FePdNi in I4mm, No. 107 by mBEEF → magnetic moment 4.07 μB per formula unit
Ba2Nb5HO9 in P4/mmm, No. 123 by r2SCAN → net moment per formula unit 0.00 μB